First-principles data

Calculations on Mg3Co2Ga3 (Pnma) with r2SCAN yield an electronic DOS at the Fermi energy of 0.39 per eV per atom.
Calculations on Ti3SnO8 (P-4m2) with r2SCAN+U yield a bulk modulus K of 192 GPa.
Calculations on KNaMgSiS4 (I222) with r2SCAN+D3(BJ)-ATM yield a V/N of 21.5 Å3/atom.
With r2SCAN, we obtain for MgHfPd4Zn2 (P4/mmm) an unscreened Drude plasma energy of 5.64 eV, a minimum unscreened ħω_p over polarizations of 3.87 eV, an energy of the lowest-lying plasmon of 12.20 eV, a plasmonic figure of merit −ε′/ε″ at 633 nm of 0.17, a solar absorptance α_s (opaque) of 39 % and a luminous transmittance of a 10 nm thick film of 36 %.